Computed values

crystal & symmetry & case & method & remark & result \\
\hline
Sr₃Ta₆Si₄O₂₆ & #189 & point defect Ta_Si & r2SCAN with HSE06 band edges & further charges may be stable & (1+/0) charge transition level above the VBM 4.50 eV \\
Cu₂GaAlTe₄ & #121 & (101) face, terminated by Te over Cu, Te and Al, from the bulk band edges & hybrid DFT (HSE06) & - & surface electron affinity χ 4.48 eV \\
21R-SiC & #160 & point defect B_C, site 3a at 0 0 0.04 & r2SCAN with HSE06 band edges & - & emission FWHM at 300 K for electron capture in charge state 0 0.42 eV \\
Mg₂Cr₃O₈ & #2 & - & r2SCAN+U & - & Curie point 112 K; magnetic ordering temperature in the mean-field approximation 236 K; T_CW 234 K; bandwidth of spin-wave excitations 112 meV; spin-wave stiffness constant D 58 meV Å²; exchange stiffness constant A_ex 1.0 pJ/m \\
NaZn₂(SO₃)₂(OH)·H₂O & #2 & - & r2SCAN+rVV10 & - & first-order pressure coefficient of the electronic gap 7.4 meV/GPa; calculated bandgap volume deformation potential α_V -0.36 eV; calculated dE_g^dir/d ln V -0.39 eV; bulk modulus 47.7 GPa \\
Ba₂TiPbO₆ & #225 & - & mBEEF & - & electron effective mass m* 0.35 mₑ \\
Si–Se glass (6 at.% Si and 94 at.% Se) & - & - & r2SCAN+rVV10 & a learned potential made the glass; this method failed its lab check; its conductivities tend to be low & AF thermal conductivity at 100 K 0.124 W/m·K; AF thermal conductivity at 150 K 0.130 W/m·K; AF thermal conductivity at 200 K 0.132 W/m·K; AF thermal conductivity at 250 K 0.133 W/m·K; AF thermal conductivity at 400 K 0.135 W/m·K; AF thermal conductivity at 500 K 0.135 W/m·K \\
Tl2Sc2US6 & C2/m & - & hybrid DFT (HSE06) & - & calculated bandgap 2.37 eV \\